According to PET-MAD-S 1.6 (machine-learned potential), NbTa₂W₃ in P4/mmm has a lowest q = 0 optical phonon frequency ν_opt (minus sign if imaginary) of 68.68 cm-1.
According to PET-OMat-S (machine-learned potential), Co₄CuAl₃ in P4mm has a lowest q = 0 optical phonon frequency ν_opt (minus sign if imaginary) of 111.2 cm-1.
According to MACE-MPA-0 (machine-learned potential), CoB in Cmcm has a lowest q = 0 optical phonon frequency ν_opt (minus sign if imaginary) of 195.7 cm-1.
At the PET-MAD-S 1.6+D3(BJ) (machine-learned potential) level, La₃CuSnSe₇ in P6₃ (uniaxial strain ∥ [112̄0]: -4.5%, transverse dimensions constant) (remark: doubtful) shows a lowest q = 0 optical phonon frequency ν_opt (minus sign if imaginary) of 19.03 cm-1.
According to r²SCAN+D3(BJ), SnPtS2Se2 in P3m1 has a lowest q = 0 optical phonon frequency ν_opt (minus sign if imaginary) of 25.91 cm-1.
At the DFT-PBEsol level, YLuHgO₂ in I4mm (fixed YLuAgO₂ cell) shows a lowest q = 0 optical phonon frequency ν_opt (minus sign if imaginary) of 69.07 cm-1.
According to DFT-HSE06, SrZnSi in P6₃/mmc has a lowest q = 0 optical phonon frequency ν_opt (minus sign if imaginary) of 90.04 cm-1.
According to DFT-r2SCAN, CaPd₃B in P4mm has a lowest q = 0 optical phonon frequency ν_opt (minus sign if imaginary) of 110.1 cm-1.
According to DFT-PBEsol, Hg₆S₃Se₂Te in R3m has a lowest q = 0 optical phonon frequency ν_opt (minus sign if imaginary) of 12.92 cm-1.
According to PET-MAD-S 1.6 (machine-learned potential), LaRh2Zn3 in P6/mmm has a lowest q = 0 optical phonon frequency ν_opt (minus sign if imaginary) of 86.58 cm-1.
At the DFT-HSE06 level, VGa in Cmcm shows a lowest q = 0 optical phonon frequency ν_opt (minus sign if imaginary) of -95.73 cm-1.
According to DFT (LDA), MgZrRu4 in F-43m has a lowest q = 0 optical phonon frequency ν_opt (minus sign if imaginary) of 74.85 cm-1.
At the MACE-MPA-0 (machine-learned potential) level, velikite (Cu₂HgSnS₄) (under uniaxial strain of -1.6% in the [100] direction) shows a lowest q = 0 optical phonon frequency ν_opt (minus sign if imaginary) of 44.63 cm-1.
At the vdW-DF2 level, YTeBr in P4/nmm shows a lowest q = 0 optical phonon frequency ν_opt (minus sign if imaginary) of 50.64 cm-1.
According to DFT-r2SCAN, Pd₂AgZn in Fm3̄m has a lowest q = 0 optical phonon frequency ν_opt (minus sign if imaginary) of 137.8 cm-1.
According to DFT-PBEsol, Zr3Ti6CN2 in C2/m has a lowest q = 0 optical phonon frequency ν_opt (minus sign if imaginary) of 117.9 cm-1.
At the DFT-PBEsol level, ordered ZnSe₀.₈Te₀.₂ in I4̄m2 (biaxial ε∥ = +2%, (100) plane) shows a lowest q = 0 optical phonon frequency ν_opt (minus sign if imaginary) of 46.17 cm-1.
According to MACE-MPA-0 (machine-learned potential), LuOsSi₃ in I4mm has a lowest q = 0 optical phonon frequency ν_opt (minus sign if imaginary) of 75.63 cm-1.
According to DFT-r2SCAN, ZnSnF6 in R-3 (+3% biaxial strain in the (0001) plane) has a lowest q = 0 optical phonon frequency ν_opt (minus sign if imaginary) of 103.2 cm-1, a direction-averaged optical dielectric constant of 2.207, a directionally averaged long-wavelength refractive index of 1.485 and a Δn (ne − no) of 0.005.
According to PET-OMat-S (machine-learned potential), Rb2KTlCl4 in P2/m has a lowest q = 0 optical phonon frequency ν_opt (minus sign if imaginary) of 32.59 cm-1.
At the DFT-HSE06 level, V5Si in Cmmm shows a lowest q = 0 optical phonon frequency ν_opt (minus sign if imaginary) of 153.7 cm-1.
At the SevenNet-0 (machine-learned potential) level, Mo₂PtCu in Pmm2 shows a lowest q = 0 optical phonon frequency ν_opt (minus sign if imaginary) of 51.08 cm-1.
At the DFT-HSE06 level, ordered BeZn₀.₅Cd₀.₅Te₂ in Pc shows a lowest q = 0 optical phonon frequency ν_opt (minus sign if imaginary) of 44.18 cm-1.
According to DFT-PBEsol, RbLaSnBr₆ in P312 (biaxial ε∥ = +1%, (112̄0) plane) has a lowest q = 0 optical phonon frequency ν_opt (minus sign if imaginary) of 15.02 cm-1, a direction-averaged optical dielectric constant of 3.405 and a directionally averaged long-wavelength refractive index of 1.845.
According to DFT-PBEsol, Mg₄TaO₅ in I4/m has a lowest q = 0 optical phonon frequency ν_opt (minus sign if imaginary) of 147.4 cm-1.
According to PET-OMat-S+D3(BJ) (machine-learned potential), chalcopyrite lithium indium sulfide has a lowest q = 0 optical phonon frequency ν_opt (minus sign if imaginary) of 83.75 cm-1.
At the vdW-DF-cx level, 1T-titanium(IV) sulfide (applied [112̄0]–[11̄00] shear of +3.38%) shows a lowest q = 0 optical phonon frequency ν_opt (minus sign if imaginary) of 152.6 cm-1.
According to rVV10, GeSi₃C₃Sn in Pmm2 has a lowest q = 0 optical phonon frequency ν_opt (minus sign if imaginary) of 61.69 cm-1.
According to HSEsol+SOC, NiAs-type PtSn in P63/mmc (+1.6% biaxial strain in the (11-20) plane) has a lowest q = 0 optical phonon frequency ν_opt (minus sign if imaginary) of 78.60 cm-1.
At the MACE-MPA-0 (machine-learned potential) level, Li₂TlAlSe₂S₂ in C2 shows a lowest q = 0 optical phonon frequency ν_opt (minus sign if imaginary) of 61.03 cm-1.
According to DFT-HSE06, Nb₂PtAl₃ in Cmmm (biaxial ε∥ = +2%, (001) plane) has a lowest q = 0 optical phonon frequency ν_opt (minus sign if imaginary) of 51.87 cm-1.
According to DFT-PBEsol, Ag2LiInBr2Cl4 in P1 (on the lattice of Na2LiInBr2Cl4) has a lowest q = 0 optical phonon frequency ν_opt (minus sign if imaginary) of 23.11 cm-1, a direction-averaged optical dielectric constant of 3.881 and a directionally averaged long-wavelength refractive index of 1.970.